First-principles data

Crystal; Space group; Functional; Remark; Result
hexagonal cadmium(II) selenide; -; MACE-MPA-0 (machine-learned potential); -; "volume of the unit cell 121.2 Å³; number of atoms in the cell 4"
BaLaMnNbO6; P1; r²SCAN+U; -; "volume of the unit cell 136.9 Å³; number of formula units Z 1"
VMo6Cr; Cmmm; HISS; -; volume of the unit cell (16 atoms) 232.5 Å³
Ga4NAs3; Cmmm; PET-OMAD-S (machine-learned potential); doubtful: it relaxed to a cell whose proportions differ from the given one's by over 8%; "volume of the unit cell (Z = 2) 263.0 Å³; volume per atom 16.44 Å³"
UCo4Sn; F-43m; r²SCAN; -; "volume of the unit cell 326.8 Å³; number of atoms in the cell 24"
Li3Mn2Fe3O8; P-42m; r²SCAN; -; "volume of the unit cell 293.8 Å³; number of formula units Z 2"
iron platinum; Pm-3m; PBEsol; -; volume of the unit cell (Z = 1) 27.42 Å³
V5RuSi2; P-4m2; r²SCAN+SOC; -; "volume of the unit cell 101.5 Å³; number of atoms in the cell 8"
BaSr3Pd4Te4; C2; r²SCAN; -; volume of the unit cell (24 atoms) 668.7 Å³
HfTaO4; P-421m; PBEsol; -; "volume of the unit cell 145.9 Å³; number of atoms in the cell 12"
wakefieldite (yttrium vanadate); -; PBEsol; -; "volume of the unit cell 315.6 Å³; number of formula units Z 4"
Cs3PmTm2S6; C2/m; r²SCAN+rVV10; -; "volume of the unit cell 685.4 Å³; number of formula units Z 2"
Ca2BeN2; I4/mmm; PBEsol; -; "volume of the unit cell 141.7 Å³; number of atoms in the cell 10"
HfZrNb2N4; Pmm2; r²SCAN; -; volume of the unit cell (8 atoms) 89.63 Å³
Pd3CuSn2Sb6; R-3; r²SCAN; -; "volume of the unit cell (hexagonal axes) 832.0 Å³; number of atoms in the cell 36"
HfZrTi2N4; Pmmm; SevenNet-l3i5 (machine-learned potential); -; volume of the unit cell (8 atoms) 87.59 Å³